Computed values

Al2Se2S in Imm2; DFT-r2SCAN; ΔE_f -1.08 eV/atom
Mn2IrPd2Cu in P-4m2; DFT-r2SCAN; ΔE_f -0.23 eV/atom
Cs2SrNiF6 in Fm-3m, #225; r²SCAN+U; ΔE_f -3.17 eV/atom
GaPuCl5 in C2/c, #15; r²SCAN+rVV10; ΔE_f -1.73 eV/atom
AmMoO5 in P2_1/c, #14; DFT-r2SCAN; ΔE_f -2.46 eV/atom
Zr2Mo2C3 in C2/m, #12; DFT-r2SCAN; ΔE_f -0.62 eV/atom
Ba2V3O9 in P2_1, #4; r²SCAN+U; ΔE_f -2.85 eV/atom
BaSr5SSe3Te2 in Cm; PET-MAD-S 1.6 (machine-learned potential); ΔE_f -2.29 eV/atom
Na3Bi2NpS6 in C2/m; DFT-r2SCAN; ΔE_f -1.23 eV/atom
Au3AgIn5 in I-4m2, #119; DFT (LDA); ΔE_f -0.15 eV/atom
BaH2 in Pnma, #62; HSE06+D3; ΔE_f -0.66 eV/atom; vs lab value: formation enthalpy = -40.9 kcal/mol (distorted PbCl2 type)
ordered Ba0.75Ca0.25O in Cmmm, #65; PBEsol+D3; ΔE_f -2.86 eV/atom
MnWO4 in P2/c; HSE06, corrected for spin-orbit coupling; ΔE_f -2.15 eV/atom; vs lab value: formation enthalpy = -1305 kJ/mol (monoclinic, 298 K)
SiSb4Se7 in P-3m1, #164; PET-MAD-S 1.6 (machine-learned potential) (remark: doubtful: it includes the strain energy of another functional's geometry); ΔE_f -0.19 eV/atom
LaYRu in P-62m, #189; DFT-r2SCAN; ΔE_f -0.21 eV/atom
LaRhH6 in R-3m, #166; r²SCAN+rVV10; ΔE_f -0.55 eV/atom
La2Y in P-3m1; DFT-r2SCAN; ΔE_f 0.02 eV/atom
Ti2IrRh in Fm-3m; DFT-HSE06 (remark: doubtful: it includes the strain energy of another functional's geometry); ΔE_f -0.91 eV/atom
HgSnBi2 in Pmmn, #59; MACE-MPA-0 (machine-learned potential); ΔE_f 0.05 eV/atom
Lu2S in P6_3mc, #186; SevenNet-l3i5 (machine-learned potential); ΔE_f -1.24 eV/atom
SrCaMgAs2 in Cmc21; r²SCAN+D3(BJ)-ATM (remark: doubtful: it includes the strain energy of another functional's geometry); ΔE_f -1.32 eV/atom
Li2MgBr2Cl2 in Cmmm, #65; PET-OMat-S (machine-learned potential); ΔE_f -1.82 eV/atom
EuCdGeS4 in Ama2, #40; DFT-PBEsol; ΔE_f -0.99 eV/atom
Lu6Ni2Ga in Immm, #71; DFT-r2SCAN; ΔE_f -0.40 eV/atom
Sc3HfTi2N6 in C2/m, #12; DFT-r2SCAN; ΔE_f -2.07 eV/atom
CuHfF2 in P2, #3; DFT-r2SCAN; ΔE_f -2.49 eV/atom
CoGa2Se4 in I-4, #82; DFT-r2SCAN; ΔE_f -0.61 eV/atom
PrHoS3 in Cmcm, #63; DFT-r2SCAN; ΔE_f -2.41 eV/atom
MgIn2Te4 in R-3m, #166; HSE06+D3; ΔE_f -0.55 eV/atom
CaRh3Si2 in P6/mmm; DFT-r2SCAN; ΔE_f -0.96 eV/atom
Nb3Pt2 in I4/mmm, #139; DFT-r2SCAN; ΔE_f -0.57 eV/atom
Ba2CaAu4Ge3 in P-4m2, #115; DFT-r2SCAN; ΔE_f -0.61 eV/atom